Q: What does r²SCAN give for tetragonal Hg2Fe4Ti5 (I4/mmm, no. 139)?
A: The unit-cell volume is 334.4 Å³ and the number of formula units Z is 2.

Q: What does r²SCAN give for orthorhombic NbGe (Cmcm, no. 63)?
A: The cell volume V is 133.8 Å³ and the number of formula units Z is 4.

Q: What does r²SCAN give for tetragonal PdB (I41/amd, no. 141)?
A: The cell volume V (Z = 8) is 169.1 Å³.

Q: What does PBEsol give for tetragonal Zn3Cd2Se5 (I-4m2, no. 119)?
A: The cell volume (20 atoms) is 490.7 Å³ and the volume per atom is 24.54 Å³.